With AFQMC on cohesion (with the RPA's size correction), we obtain for cubic antiperovskite Ca$_3$BiN a cohesive energy by AFQMC of 3.686 eV per atom and a share of the cohesive energy that comes from correlation of 45 %. Calculations on SrCaS2 (P4/mmm) with AFQMC on cohesion (with the RPA's size correction) yield a cohesive energy by AFQMC of 4.818 eV per atom and a share of the cohesive energy that comes from correlation of 27 %.